Computed values

HSE06 predicts that the (110) surface plane of monoclinic LiGeTaO₅ (space group C2/c) (top layer Ge, then LiO₂, from the bulk band edges) has a CBM depth below vacuum of 3.0 eV. HSE06 gives the (010) surface plane of orthorhombic ordered GeSe₀.₅S₀.₅ (space group Pmc2₁) (top layer Ge, then S, from the bulk band edges) a CBM depth below vacuum of 3.4 eV. r2SCAN gives the (100) surface plane of monoclinic La₂O(CN₂)₂ (space group C2/c) (top layer N, then C, from the bulk band edges) a CBM depth below vacuum of 3.0 eV. r²SCAN+rVV10 predicts that the (100) surface plane of monoclinic C₁₃H₁₄Cl₂N₂Zn (space group P2₁/m) (top layer Cl (out of C₂Cl), then Cl, ZnH₂, 2 H, C₂H₂, N₂H₂, 2 C (out of C₂Cl) and 2 H, from the bulk band edges) has a CBM depth below vacuum of 4.0 eV. HSE06 gives a two-dimensional (2D) nanosheet of Hf₂SnS₆ a CBM depth below vacuum of 5.6 eV. HSE06 predicts that the (101) surface plane of chalcopyrite AgAlSe₂ (top layer Ag, then Se, from the bulk band edges) has a CBM depth below vacuum of 3.9 eV. r²SCAN+rVV10 predicts that the (010) surface plane of monoclinic Ba₃Sb₄O (space group P2₁/c) (top layer BaSb, then 2 Sb, from the bulk band edges) has a CBM depth below vacuum of 2.9 eV. r2SCAN predicts that the (100) surface plane of cubic ZnS₂ (space group Pa3̄) (top layer S, then Zn, from the bulk band edges) has a CBM depth below vacuum of 3.5 eV. HSE06 gives the (102̄) surface plane of monoclinic Tm₂OS₂ (space group P2₁/c) (top layer S, then Tm, from the bulk band edges) (remark: 4f levels left out) a CBM depth below vacuum of 2.6 eV. r2SCAN gives the (100) surface plane of tetragonal Ca₃BN₃ (space group P4/mmm) (top layer half a plane of Ca₂N, then CaBN₂, from the bulk band edges) (remark: The ionisation energy lies outside the usual range, so it may be wrong) a CBM depth below vacuum of 0.8 eV. r2SCAN predicts that the (111̄) surface plane of monoclinic LuYO₃ (space group C2) (top layer O, then YO, O and 2 Y, from the bulk band edges) has a CBM depth below vacuum of 0.6 eV. HSE06 predicts that the (101) surface plane of tetragonal BaAl₄Sb₂O₁₂ (space group I4/m) (top layer Al, then 2 O, from the bulk band edges) has a CBM depth below vacuum of 1.6 eV.